{"formula": "TbWB4", "sg": "Pbam", "xc": "r2SCAN", "conventional cell volume [Å³]": 255.4, "number of atoms in the cell": 24}
{"formula": "Zn2SnGeAs4", "sg": "Ama2", "xc": "r2SCAN", "conventional cell volume (32 atoms) [Å³]": 769.6}
{"formula": "TaMo2W3 intermetallic", "sg": "P4/mmm", "xc": "HSE06", "conventional cell volume [Å³]": 95.87, "number of atoms in the cell": 6}
{"formula": "Ru2Si3 (ruthenium silicide)", "sg": "I4/mmm", "xc": "PBEsol", "conventional cell volume [Å³]": 127.7, "number of formula units Z": 2}